Calculated properties

yttrium oxyiodide/hafnium triselenide van der Waals heterostructure by r2SCAN+rVV10 with HSE06 band edges (remark: this method failed a lab check: barrier for holes) -> valence band offset of the bottom layer with respect to the top layer 1.18 eV
tetragonal CuZn$_{2}$AlSe$_{4}$ in No. 121 by DFT-r2SCAN -> Kurtz–Perry effective second-harmonic generation coefficient d$_{KP}$ 11.4 pm/V, maximum SHG coefficient d for parallel pump and harmonic polarizations 15.5 pm/V, Miller coefficient 0.061 pm/V
hexagonal UCu$_{5}$Sn in No. 194 by DFT-r2SCAN -> per-atom electron population of the occupied U(6d) states 3.0, U 6d-band center vs. E$_{F}$ (occupied states) -3.20 eV, per-atom electron population of the occupied U(5f) states 3.0, U 5f-band center vs. E$_{F}$ (occupied states) -0.57 eV, per-atom electron population of the occupied Cu(3d) states 9.7, Cu 3d-band center vs. E$_{F}$ (occupied states) -3.23 eV
tetragonal Ni$_{4}$PdPt$_{3}$ in No. 99 by DFT-r2SCAN -> elastic constant C$_{11}$ 362 GPa, elastic constant C$_{12}$ 140 GPa, elastic constant C$_{13}$ 187 GPa, elastic constant C$_{33}$ 273 GPa, elastic constant C$_{44}$ 126 GPa, elastic constant C$_{66}$ 80.7 GPa
rhombohedral ordered GeTe$_{0.875}$Se$_{0.125}$ in No. 160, p-type carriers by r2SCAN+SOC (remark: The undoped crystal's own electrons and holes change the coefficient by 10 μV/K or more up to 10¹⁸ per cm³ at 600 K and up to 10¹⁹ at 900 K, and the second set's often at heavier doping and lower temperature too. Those values hang on the gap, and on giving electrons and holes the same relaxation time. r2SCAN usually makes a gap too narrow. HSE06 gives these bands a gap of 0.52 eV) -> Seebeck coefficient α for a doping density of 1e+18/cm³ at room temperature 487 μV K⁻¹, Seebeck coefficient α for a doping density of 1e+19/cm³ at room temperature 292 μV K⁻¹, Seebeck coefficient α for a doping density of 1e+20/cm³ at room temperature 126 μV K⁻¹, Seebeck coefficient α for a doping density of 1e+21/cm³ at room temperature 30 μV K⁻¹
C16H10O10Zn2 in P-1 by GW (G0W0@r2SCAN) -> theoretical energy gap 4.63 eV
tetragonal Zr$_{4}$AuIn$_{3}$ in No. 123, neutral Au-on-In antisite defect (site 1 of 2), supercell of 32 atoms by DFT (LDA) -> density of electronic states g(E) within roughly 0.4 eV on either side of the Fermi level 0.753 states/eV per atom
hexagonal KBiZn$_{4}$O$_{7}$ in No. 186 by DFT-r2SCAN -> shortest Zn–O distance 1.93 Å, shortest Bi–O distance 2.13 Å, shortest K–O distance 3.11 Å
Ag2In2SeS3 in C2, +1.5% biaxial strain in the (001) plane, other dimensions held by HSE12 -> lowest zone-centre optic mode frequency (negative when imaginary) 39.37 1/cm
hexagonal Sc$_{2}$Se in No. 186 by DFT-r2SCAN -> formation energy per atom -1.14 eV atom⁻¹
monoclinic Rb$_{3}$Ac$_{2}$PaS$_{6}$ in No. 12 by r2SCAN+rVV10 -> formation energy per atom -2.00 eV atom⁻¹
tetragonal MgGa$_{2}$SiAs$_{4}$ in No. 121, P-on-Si substitution, under the most favorable growth conditions for the defect by r2SCAN with HSE06 band edges -> energy of formation for net charge +1 with the electron chemical potential at the VBM 0.33 eV, energy of formation for net charge 0 with the electron chemical potential at the VBM 1.76 eV, energy of formation for net charge -1 with the electron chemical potential at the VBM 3.21 eV, energy of formation for net charge -2 with the electron chemical potential at the VBM 5.41 eV
trigonal KSr$_{2}$Ta$_{3}$O$_{9}$ in No. 164 by DFT-r2SCAN -> density ρ 7.69 g/cc, decomposition energy (negative if stable) 18 meV atom⁻¹, cohesive energy E$_{c}$ 6.67 eV atom⁻¹, density of states at the Fermi level 0.19 per eV per atom
hexagonal Zr$_{2}$NiP$_{2}$ in No. 194 by HSE06+SOC -> intrinsic Seebeck coefficient along the a axis at room temperature -7 μV K⁻¹, intrinsic Seebeck coefficient along the a axis at 600 K -14 μV K⁻¹, intrinsic Seebeck coefficient along the a axis at 900 K -19 μV K⁻¹, intrinsic Seebeck coefficient along the c axis at 600 K -21 μV K⁻¹, intrinsic Seebeck coefficient along the c axis at 900 K -35 μV K⁻¹
triclinic Sm$_{3}$AuO$_{6}$ in No. 2, neutral O monovacancy by r2SCANh (remark: 4f moments left out) -> ΔM$_{tot}$ per vacancy 0.00 μB
tetragonal SrNiGeSi$_{2}$ in No. 107 by DFT-r2SCAN -> elastic constant C$_{11}$ 155 GPa, elastic constant C$_{12}$ 57.7 GPa, elastic constant C$_{13}$ 56.6 GPa, elastic constant C$_{33}$ 162 GPa, elastic constant C$_{44}$ 65.0 GPa, elastic constant C$_{66}$ 55.7 GPa
α-PbAlO(BO$_{3}$) by DFT-r2SCAN -> V$_{zz}$(B) 2.57 ×10²¹ V/m², EFG asymmetry (B) 0.10, magnitude of C$_{Q}$(B) 2.53 MHz, max. NQR freq. (B) 1.26 MHz
rhombohedral BiWN$_{3}$ in No. 161 by DFT-r2SCAN -> V/N 13.2 A^3/atom
tetragonal NpCl$_{5}$ in No. 87 by r2SCAN+rVV10 -> distance to the convex hull 36 meV atom⁻¹, cohesive energy E$_{c}$ 3.74 eV atom⁻¹, density ρ 3.97 g/cc, formation enthalpy with spin-orbit coupling -1.848 eV atom⁻¹
tetragonal AgCd$_{2}$AlTe$_{4}$ in No. 121, In-on-Cd substitution by r2SCAN+rVV10 with HSE06 band edges -> number of unpaired spins in charge state +1 0.00, number of unpaired spins in charge state 0 1, number of unpaired spins in charge state -1 0.00
tetragonal Ag$_{2}$ZnSnTe$_{4}$ in No. 82, (001)-plane biaxial strain: +1.5% by GW (G0W0@HSE06) -> theoretical energy gap 0.94 eV
rhombohedral SrCuZn$_{2}$ in No. 166 by DFT-r2SCAN -> ε$_{1}$ at 633 nm -8.2, imaginary part of the dielectric function at 633 nm 8.0
triclinic K$_{2}$ZnSb(SH)S$_{3}$ in No. 2 by DFT-r2SCAN -> distance to the convex hull 0.0 meV atom⁻¹, cohesive energy E$_{c}$ 3.13 eV atom⁻¹, density ρ 2.94 g/cc, formation enthalpy with spin-orbit coupling -0.916 eV atom⁻¹
orthorhombic RbFeCr$_{2}$O$_{8}$ in No. 62 by r2SCAN+U -> bulk/shear modulus ratio 1.48, v$_{l}$ 4.30 km/s, transverse sound velocity 2.56 km/s, mean sound velocity v$_{m}$ 2.84 km/s, T$_{D}$ 345 K, minimum lattice thermal conductivity 0.88 W m-1 K-1